DFT results

Within DFT-r2SCAN, Ca3Si [Pnma] is found to have an unscreened plasma frequency of 0.69 eV, a Fermi-surface rms average of vF of 1.78 ×10⁵ m/s, a resistivity–mean free path product (ρλ) of 207 ×10⁻¹⁶ Ω m², a lowest Drude plasma frequency of 0.46 eV, a maximum Drude plasma frequency of 0.86 eV and a ρ0λ along the best axis of 145 ×10⁻¹⁶ Ω m².
Within DFT-r2SCAN, NiAu2Sn4 [R-3m] (on the lattice of PdAu2Sn4) is found to have a D(E) averaged from about 0.2 eV below to about 0.2 eV above EF of 0.451 states/eV per atom.
Al12 Ca2 Pt7 [P-6] was studied in DFT-r2SCAN, where its maximum ρλ over the transport axes equals 36.5 ×10⁻¹⁶ Ω m².
CaAg (001) (Cmcm) grown on BAs (111)A (F-43m), fit 3 was studied in r2SCAN+rVV10, where its shortest film–substrate distance equals 2.38 Å and its interfacial dipole shift equals -1.97 eV.
Within rVV10, F6 Ta1 Tl1 [R-3m] is found to have a softest optical mode frequency at q = 0 (negative if unstable) of -48.43 cm⁻¹.
L21 Pd2MnIn was studied in DFT-r2SCAN, where its D(EF) equals 0.41 per eV per atom.
CB electrons in NaAlP2O7 (sodium aluminium diphosphate) [P21/c] was studied in r2SCAN + spin-orbit coupling, where its Seebeck coefficient at 900 K and a carrier concentration of 1e+18 cm⁻³ equals -548 uV/K, its Seebeck coefficient at 900 K and a carrier concentration of 1e+19 cm⁻³ equals -351 uV/K and its Seebeck coefficient at 900 K and a carrier concentration of 1e+20 cm⁻³ equals -167 uV/K.
Within DFT-r2SCAN, Cr1 Fe2 Se4 [Cm] is found to have an electric field gradient Vzz at Cr of 0.94 ×10²¹ V/m², a (Vxx − Vyy)/Vzz at the Cr site of 0.98, an absolute value of the nuclear quadrupole coupling constant of chromium of 3.42 MHz and a highest nuclear quadrupole resonance frequency of chromium of 1.96 MHz.
H1 Nd1 O1 Se1 [P21/m] was studied in DFT-r2SCAN, where its formation enthalpy equals -2.15 eV atom⁻¹.
Within DFT-PBEsol, ordered Mg0.8Hg0.2S0.2Se0.8 [R3m] (remark: doubtful) is found to have a relative permittivity εr (electronic contribution, averaged over directions) of 5.953 and a n∞ (orientational average) of 2.440.
ScNb2Pd9 [I4/mmm] was studied in DFT-r2SCAN, where its minimum niobium–palladium bond distance d_min equals 2.73 Å, its Pd–Pd nearest-neighbor distance equals 2.76 Å and its minimum scandium–palladium bond distance d_min equals 2.78 Å.
Within r2SCAN+rVV10, Ba1 Pd2 Sb2 [P21/m] is found to have a Re(ε) at 633 nm of -4.8 and an absorptive part ε2 of the complex permittivity for 633 nm light of 8.9.
Within DFT-r2SCAN, TiGaAl2 [P4/mmm] is found to have a R at λ = 450 nm of 47 %, a R at λ = 550 nm of 50 %, a R at λ = 633 nm of 43 % and a R at λ = 650 nm of 43 %.
Within DFT-HSE06, a Mg atom occupying an Al lattice site (Mg_Al) in Al2 As2 Ga2 O9 [Pbam] (remark: further charges may be stable) is found to have an acceptor level (0/-) above Ev of 0.63 eV and an acceptor level (0/-) below Ec of 4.37 eV.
Within DFT-r2SCAN, LiAg2VO4 [Pc] is found to have a formation enthalpy of -1.68 eV atom⁻¹.
Within EAM (force field), Al3 Pt1 Ti2 [Cmmm] (remark: doubtful: it relaxed to a cell whose proportions differ from the given one's by over 8%) is found to have a GH of 29.89 GPa, a modulus of elasticity (Hill average) of 82.12 GPa, a VRH Poisson's ratio of 0.374, a longitudinal sound velocity vl (polycrystalline) of 4.873 km s⁻¹, an isotropic aggregate VS of 2.188 km s⁻¹ and a Debye temperature from elastic constants of 288.7 K.
Cl4 I2 Pa1 Tl2 [C2/m] was studied in r2SCAN+rVV10, where its specific heat at constant volume at 298 K equals 0.210 kJ/(kg K).
Cd2 Mg1 O3 [Cmc21] (absolute temperature 300 K) was studied in DFT-r2SCAN, where its κL along a in a single 100 nm grain equals 3.6 W m⁻¹ K⁻¹, its lattice contribution to the thermal conductivity along b within one grain of size 100 nm equals 4.4 W m⁻¹ K⁻¹ and its c-axis lattice thermal conductivity of a single 100 nm grain equals 6.6 W m⁻¹ K⁻¹.
Within DFT-HSE06, Hg1 Rb2 S8 U3 [Cm] is found to have a calculated smallest direct band-gap energy Eg,dir of 0.17 eV.
Fe1 Mo3 S4 [P-1] (absolute temperature 600 K) was studied in DFT-r2SCAN, where its phonon thermal conductivity along the a axis equals 0.78 W m⁻¹ K⁻¹, its b-direction phonon thermal conductivity kph equals 0.98 W m⁻¹ K⁻¹ and its κL,c equals 0.86 W m⁻¹ K⁻¹.
Within DFT-r2SCAN, Ba6MgAg5 [Cmmm] is found to have a D(EF) of 1.03 per eV per atom.
Within rev-vdW-DF2, C3ClN [P21/m] (at 4.5 GPa) is found to have an atomic volume of 13.7 A^3/atom.
ordered Ta0.5Nb1.5Se [P4mm] (biaxial ε∥ = -3%, (001) plane) was studied in r2SCAN+D3(BJ), where its softest optical mode frequency at q = 0 (negative if unstable) equals 55.40 cm⁻¹.
Within r2SCAN+rVV10, Ag (111) (Fm-3m) grown on Zn2V2O7 (110) (C2/m) is found to have a shortest film–substrate distance of 2.38 Å and an interfacial dipole shift of -0.641 eV.
Ca2Cu4Ga3 [Cmce] was studied in DFT-r2SCAN, where its atomic volume equals 16.9 A^3/atom.
the InP/InxGa1−xAs (x = 0.75) heterojunction, strained to InP (001) was studied in HSE06 + spin-orbit coupling, where its conduction-band edge of In0.75Ga0.25As above that of InP equals -0.428 eV, its valence-band edge of InP above that of In0.75Ga0.25As equals -0.508 eV, its calculated band gap of InP equals 1.384 eV and its calculated band gap of In0.75Ga0.25As equals 0.448 eV.
Cm4Po3S4 [C2/m] was studied in r2SCAN+rVV10, where its calculated smallest direct band-gap energy Eg,dir equals 1.40 eV.
A Pm atom occupying a Pb lattice site (Pm_Pb) in orthorhombic lead(II) oxide (Δμ at the growth limit of lowest defect ΔHf) was studied in r2SCAN+rVV10 with HSE06 band edges, where its ΔEf(q = 0) with the Fermi energy at the VBM equals 2.32 eV and its ΔEf(q = -1) with the Fermi energy at the VBM equals 5.37 eV.
Cu1 F12 Rb6 [R-3] was studied in DFT-r2SCAN, where its E_above_hull equals 58 meV atom⁻¹, its atomisation energy per atom equals 3.25 eV atom⁻¹ and its crystal density equals 3.41 g/cm^3.
Within r2SCAN+rVV10, La4 P1 S2 Te1 [P2/m] is found to have an average partial charge on lanthanum by Bader partitioning of 1.58 e, an average partial charge on phosphorus by Bader partitioning of -1.87 e, an average partial charge on tellurium by Bader partitioning of -1.36 e and an average partial charge on sulfur by Bader partitioning of -1.55 e.
Within DFT-r2SCAN, Co8 Ga3 Mn4 Si1 [R-3m] is found to have a Mn 3d contribution to N(EF) in states per eV per Mn atom of 0.57, a Co 3d contribution to N(EF) in states per eV per Co atom of 0.59, a Ga 4s contribution to N(EF) in states per eV per Ga atom of 0.016, a Ga 4p contribution to N(EF) in states per eV per Ga atom of 0.14 and a Si 3p contribution to N(EF) in states per eV per Si atom of 0.14.
Within r2SCAN+rVV10, a Cd1 Cu1 Ga1 S3(101) slab [C2221] is found to have a γ_surf of 0.64 J/m².